formula  space group  theory  result
Cu7Hg2Ga7Cl32  P1  r²SCAN  ρ_calc 3.21 g/cc; energy above the lowest-energy combination of other phases 31 meV/atom; E_coh 2.89 eV atom⁻¹
Sr-Ca-Pb compound Sr2Ca3Pb3  P6_3/mcm  r2SCAN+rVV10  ρ_calc 5.36 g/cc; E_coh 3.12 eV atom⁻¹; electronic density of states at the Fermi level N(E_F) 0.96 per eV per atom
B2S2O9  C2  r2SCAN+rVV10  ρ_calc 2.81 g/cc; energy above the lowest-energy combination of other phases -56 meV/atom; E_coh 5.20 eV atom⁻¹
LiBaCl3  Imma  r²SCAN  ρ_calc 3.49 g/cc; E_coh 4.07 eV atom⁻¹